First-principles data

potassium trifluoromethanolate (P21/c, monoclinic) | DFT (r2SCAN) | field gradient Vzz (K): -1.32 ×10²¹ V/m² | field gradient's asymmetry (K): 0.20 | quadrupole coupling size (K): 1.93 MHz | highest NQR line (K): 0.970 MHz | field gradient Vzz (C): -2.94 ×10²¹ V/m² | field gradient's asymmetry (C): 0.06
intermetallic SrAg2In (P63/mmc, hexagonal) | DFT (r2SCAN) | field gradient Vzz (In): 13.0 ×10²¹ V/m² | field gradient's asymmetry (In): 0.00 | quadrupole coupling size (In): 243 MHz | highest NQR line (In): 40.5 MHz
lithium barium uranium telluride (LiBa2UTe5) (Cmc21, orthorhombic) | r²SCAN+rVV10 | field gradient Vzz (Li): 0.109 ×10²¹ V/m² | field gradient's asymmetry (Li): 0.57 | quadrupole coupling size (Li): 0.105 MHz | highest NQR line (Li): 0.055 MHz
tungsten(V) oxide (Cmmm, orthorhombic) | r²SCAN+U | field gradient Vzz (W): -30.2 ×10²¹ V/m² | field gradient's asymmetry (W): 0.20
Y4CAsS2 (I4/mmm) | DFT (r2SCAN) | field gradient Vzz (S): -1.83 ×10²¹ V/m² | field gradient's asymmetry (S): 0.00 | quadrupole coupling size (S): 3.08 MHz | highest NQR line (S): 1.54 MHz
C18H11BF2N2O2 (P21, monoclinic) | r²SCAN+rVV10 | field gradient Vzz (B): -0.37 ×10²¹ V/m² | field gradient's asymmetry (B): 0.98 | quadrupole coupling size (B): 0.364 MHz | highest NQR line (B): 0.209 MHz
intermetallic CaCu4Sn2 (I4/mcm, tetragonal) | DFT (r2SCAN) | field gradient Vzz (Ca): 3.37 ×10²¹ V/m² | field gradient's asymmetry (Ca): 0.00 | quadrupole coupling size (Ca): 3.32 MHz | highest NQR line (Ca): 0.712 MHz | field gradient Vzz (Cu): -2.13 ×10²¹ V/m² | field gradient's asymmetry (Cu): 0.37
strontium thorium bromide (SrThBr6) (Pmma, orthorhombic) | r²SCAN+rVV10 | field gradient Vzz (Sr): 2.51 ×10²¹ V/m² | field gradient's asymmetry (Sr): 0.40 | quadrupole coupling size (Sr): 18.5 MHz | highest NQR line (Sr): 3.04 MHz | field gradient Vzz (Th): 15.3 ×10²¹ V/m² | field gradient's asymmetry (Th): 0.63
As1 K1 Se3 Tl1 (Pmmn, orthorhombic) | r²SCAN+rVV10 | field gradient Vzz (K): 0.70 ×10²¹ V/m² | field gradient's asymmetry (K): 0.57 | quadrupole coupling size (K): 1.02 MHz | highest NQR line (K): 0.536 MHz | field gradient Vzz (Tl): 4.24 ×10²¹ V/m² | field gradient's asymmetry (Tl): 0.42
ytterbium gold antimonide (YbAuSb) (P63mc, hexagonal) | DFT (r2SCAN) | field gradient Vzz (Sb): -1.39 ×10²¹ V/m² | field gradient's asymmetry (Sb): 0.00 | quadrupole coupling size (Sb): 18.3 MHz | highest NQR line (Sb): 5.48 MHz
Hf5Fe4Zn (P4/mmm) | DFT (r2SCAN) | field gradient Vzz (Zn): 0.30 ×10²¹ V/m² | field gradient's asymmetry (Zn): 0.00 | quadrupole coupling size (Zn): 0.884 MHz | highest NQR line (Zn): 0.265 MHz
intermetallic YNi2RuGa4 (R-3m, rhombohedral) | DFT (r2SCAN) | field gradient Vzz (Y): 2.39 ×10²¹ V/m² | field gradient's asymmetry (Y): 0.00 | field gradient Vzz (Ni): -0.41 ×10²¹ V/m² | field gradient's asymmetry (Ni): 0.00 | quadrupole coupling size (Ni): 1.62 MHz | highest NQR line (Ni): 0.810 MHz
Co2CuSi2 (P4/mbm) | DFT (r2SCAN) | field gradient Vzz (Co): -1.57 ×10²¹ V/m² | field gradient's asymmetry (Co): 0.54 | quadrupole coupling size (Co): 16.0 MHz | highest NQR line (Co): 3.32 MHz | field gradient Vzz (Cu): -2.72 ×10²¹ V/m² | field gradient's asymmetry (Cu): 0.00
barium manganese iridium oxide (Ba2MnIr3O12) (R-3m, rhombohedral) | DFT (r2SCAN) | field gradient Vzz (Ba): -1.88 ×10²¹ V/m² | field gradient's asymmetry (Ba): 0.00 | quadrupole coupling size (Ba): 10.7 MHz | highest NQR line (Ba): 5.36 MHz | field gradient Vzz (Mn): 0.70 ×10²¹ V/m² | field gradient's asymmetry (Mn): 0.00
PdCu2Ga2 (C2/m) | DFT (r2SCAN) | field gradient Vzz (Pd): -4.49 ×10²¹ V/m² | field gradient's asymmetry (Pd): 0.27 | quadrupole coupling size (Pd): 71.7 MHz | highest NQR line (Pd): 21.2 MHz | field gradient Vzz (Cu): -1.52 ×10²¹ V/m² | field gradient's asymmetry (Cu): 0.08
VGaAl (Cmmm) | DFT (r2SCAN) | field gradient Vzz (V): 1.46 ×10²¹ V/m² | field gradient's asymmetry (V): 0.10 | quadrupole coupling size (V): 1.83 MHz | highest NQR line (V): 0.392 MHz | field gradient Vzz (Ga): -6.67 ×10²¹ V/m² | field gradient's asymmetry (Ga): 0.75
samarium beryllium chromium sulfide (Sm3BeCrS7) (P63, hexagonal) | DFT (r2SCAN) | field gradient Vzz (Be): 0.096 ×10²¹ V/m² | field gradient's asymmetry (Be): 0.00 | quadrupole coupling size (Be): 0.123 MHz | highest NQR line (Be): 0.062 MHz | field gradient Vzz (Cr): -1.02 ×10²¹ V/m² | field gradient's asymmetry (Cr): 0.00
intermetallic SrPt (P63/mmc, hexagonal) | DFT (r2SCAN) | field gradient Vzz (Sr): 6.51 ×10²¹ V/m² | field gradient's asymmetry (Sr): 0.00 | quadrupole coupling size (Sr): 48.0 MHz | highest NQR line (Sr): 8.00 MHz
magnesium cobalt phosphide (MgCoP) (Pnma, orthorhombic) | DFT (r2SCAN) | field gradient Vzz (Mg): -0.73 ×10²¹ V/m² | field gradient's asymmetry (Mg): 0.33 | quadrupole coupling size (Mg): 3.52 MHz | highest NQR line (Mg): 1.03 MHz | field gradient Vzz (Co): 5.21 ×10²¹ V/m² | field gradient's asymmetry (Co): 0.70
C14H15NO2S2 (P21, monoclinic) | r²SCAN+rVV10 | field gradient Vzz (N): 7.68 ×10²¹ V/m² | field gradient's asymmetry (N): 0.69 | quadrupole coupling size (N): 3.79 MHz | highest NQR line (N): 3.50 MHz
ordered Cd0.25Zn0.75O (P3m1, trigonal) | DFT (r2SCAN) | field gradient Vzz (Cd): -1.41 ×10²¹ V/m² | field gradient's asymmetry (Cd): 0.00
Ni2In-type calcium difluoride | DFT (r2SCAN) | field gradient Vzz (Ca): 5.85 ×10²¹ V/m² | field gradient's asymmetry (Ca): 0.00 | quadrupole coupling size (Ca): 5.77 MHz | highest NQR line (Ca): 1.24 MHz
silver orthothiophosphate (Pmn21, orthorhombic) | DFT (r2SCAN) | field gradient Vzz (P): -0.24 ×10²¹ V/m² | field gradient's asymmetry (P): 0.01
tricalcium borate (Pnnm, orthorhombic) | DFT (r2SCAN) | field gradient Vzz (B): 2.74 ×10²¹ V/m² | field gradient's asymmetry (B): 0.05 | quadrupole coupling size (B): 2.69 MHz | highest NQR line (B): 1.35 MHz